DFT results

cubic GaZnNiCo (F-43m); r2SCAN meta-GGA; absorption cross section per particle volume (C_abs/V) for a small sphere immersed in water, 400 to 700 nm 22 μm²/μm³; absorption cross section per particle volume (C_abs/V) for a small sphere immersed in water, 700 to 1350 nm 5.3 μm²/μm³
orthorhombic Sn2Na2RbCl7 (Imm2); r2SCAN+rVV10; minimum tin–chlorine bond distance d_min 2.56 Å; minimum sodium–chlorine bond distance d_min 2.77 Å; minimum rubidium–chlorine bond distance d_min 3.66 Å
monoclinic IrAsP (P2_1/c); r2SCAN meta-GGA; average QTAIM charge of Ir -0.18 e; average QTAIM charge of As 0.15 e; average QTAIM charge of P 0.03 e
hexagonal ZnSrOTe (P6_3mc), holes; HSE06 + spin-orbit coupling; maximum S²σ/τ at room temperature 6.1 ×10¹⁰ W/(m K² s); maximum S²σ/τ at 600 K 13 ×10¹⁰ W/(m K² s); maximum S²σ/τ at 900 K 19 ×10¹⁰ W/(m K² s)